First-principles data

Calculations on Hf6MoSi (Pm-3, cubic) with HSE06 yield a unit cell volume of 162.0 Å³ and a number of formula units Z of 1.
With LDA, we obtain for MoSeTe (R3m, rhombohedral) a unit cell volume (hexagonal axes) of 199.2 Å³ and a number of formula units Z of 3.
Calculations on CaSnBi (Cmcm, orthorhombic) with r²SCAN+rVV10 yield a unit cell volume of 344.6 Å³ and a number of atoms in the cell of 12.
With vdW-DF-cx, we obtain for CrB-type manganese monoboride a unit cell volume (8 atoms) of 65.43 Å³ and a volume per atom of 8.179 Å³.